Sb2Se3 (100) covered by MnPt (001) / r²SCAN+rVV10 with HSE06 band edges (remark: this method failed a lab check: a barrier's change between two metals on one substrate) / electron injection barrier: 0.07 eV / hole injection barrier: 1.27 eV
MgMnCoPt (space group P-43m) / HSE06 / magnetization M: 1.33 μB per atom
Sc2MnTeO8 (space group Cmmm, orthorhombic), ferromagnetic (010) planes stacked antiferromagnetically / PBEsol / photon energy at which the absorption coefficient reaches 10 μm⁻¹: 2.371 eV / reflectivity at 589 nm: 23.79 % / real refractive index (589 nm): 2.877 / extinction coefficient κ (λ = 589 nm): 0.262 / real refractive index (193 nm): 1.782 / extinction coefficient κ (λ = 193 nm): 1.347
Ni4IrCu4 (space group I4/mmm, tetragonal) / r2SCAN / magnetic moment on the nickel atom: 0.49 μ_B / magnetic moment on the iridium atom: 0.51 μ_B
Ca4SrTe5 (space group R-3m) / PBEsol / calculated direct band gap: 2.369 eV
monticellite (calcium magnesium orthosilicate) (space group Pnma, orthorhombic) / LAK / formation energy: -3.22 eV per atom; vs measured: formation enthalpy = -2262.7 kJ/mol (monticellite, 298.15 K)
RbKGaF5 (space group Pmmm) / r2SCAN / softest optical mode frequency at q = 0 (negative if unstable): 65.21 cm^-1 / mean clamped-ion dielectric constant: 1.906 / orientationally averaged refractive index in the long-wavelength limit: 1.381
In5AsSb4 (space group I-4m2, tetragonal) / HSE06 / calculated direct band gap: 0.151 eV
HfZr3O8 (space group P1), Al on Hf's site / r²SCAN with HSE06 band edges / zero-phonon line for electron capture in charge state 0: 4.43 eV / reorganization energy for electron capture by the q = 0 defect: 1.20 eV / avg. phonon energy (e⁻ capture at q = 0): 56 meV / Huang–Rhys factor S (lower bound, electron capture, q = 0): 21.2 / peak photon energy emitted if electron capture by the 0 charge state is radiative: 3.23 eV
Ba3CrHf2O9 (space group C2/m, monoclinic) / r²SCAN+U / root-mean-square displacement of Ba along one axis at 0 K: 0.034 Å / root-mean-square displacement of Cr along one axis at 0 K: 0.036 Å / root-mean-square displacement of Hf along one axis at 0 K: 0.026 Å / root-mean-square displacement of O along one axis at 0 K: 0.057 Å
AlGeTe (space group R-3m, rhombohedral), conduction-band electrons / HSE06+SOC / thermopower S with 1e+18 carriers/cm³ at 300 K: -274 μV/K / thermopower S with 1e+19 carriers/cm³ at 300 K: -158 μV/K / thermopower S with 1e+20 carriers/cm³ at 300 K: -100 μV/K / thermopower S with 1e+21 carriers/cm³ at 300 K: -36 μV/K
MoFe3Si2 (space group P4/mmm), +0.8% uniaxial strain along [001] / LDA / average volume per atom: 10.8 Å³ per atom
Cd3Se2S (space group Cc, monoclinic), V(Se), Wyck. 4a, frac. coords. 0.38 0.08 0.13 / r²SCAN+rVV10 with HSE06 band edges / transition level (0/+2) above Ev: 0.99 eV / transition level (0/+2) below Ec: 0.70 eV
TiB4O8 (space group Pnma, orthorhombic) / HSE06 / magnetization M: 0.00 μB per atom
NaAlTe2 (space group I-42d, tetragonal) / r²SCAN+rVV10 / formation energy: -0.80 eV per atom
CuScTe2 (space group C2/m), at 300 K / r²SCAN+rVV10 / median mean free path Λ of thermal energy carriers: 34 nm / median heat-carrier speed: 1.9 km/s / median lifetime of the phonons responsible for heat conduction: 15 ps